Within GGA-PBEsol, delafossite AgAlO2 (R-3m) is found to have a cell volume V (hexagonal axes) of 131.4 Å³, a number of atoms in the cell of 12 and a volume per atom of 10.95 Å³. Within r²SCAN, intermetallic Sc6AlSn (P4/mmm, No. 123) is found to have a cell volume V of 178.4 Å³ and a number of formula units Z of 1. Within r²SCAN+rVV10, intermetallic CaPtCu (Imma, No. 74) is found to have a cell volume V (12 atoms) of 206.8 Å³. Within GGA-PBEsol, AgBaGeNaS4 (I-4, No. 82) is found to have a cell volume V (Z = 2) of 377.3 Å³. Within r²SCAN, calcium orthoplumbate (Ca2PbO4) (Pbam, No. 55) is found to have a cell volume V of 193.2 Å³ and a number of formula units Z of 2. Al3BN6Y2 (Cm, No. 8) was studied in GGA-PBE, where its cell volume V equals 298.6 Å³, its number of formula units Z equals 2 and its volume per atom equals 12.44 Å³. Mg3S2Se (R3m, No. 160) was studied in GGA-PBEsol, where its cell volume V (hexagonal axes) equals 426.8 Å³, its number of atoms in the cell equals 18 and its volume per atom equals 23.71 Å³. Within r²SCAN, Bi3Ho8O8Te (C2/m, No. 12) is found to have a cell volume V (40 atoms) of 781.2 Å³. Within HSE, CuHg2GaTe2SeS (P1) is found to have a cell volume V (Z = 1) of 219.5 Å³. Sn4S7Se (Pm) was studied in PET-MAD-S 1.6+D3(BJ) (machine-learned potential), where its cell volume V equals 279.6 Å³, its number of formula units Z equals 1 and its volume per atom equals 23.30 Å³. Within r²SCAN, fluorite-type platinum dialuminide is found to have a cell volume V of 205.3 Å³ and a number of atoms in the cell of 12. Within WC, delafossite copper scandium oxide (R-3m, No. 166) is found to have a cell volume V (hexagonal axes) of 150.5 Å³ and a number of formula units Z of 3.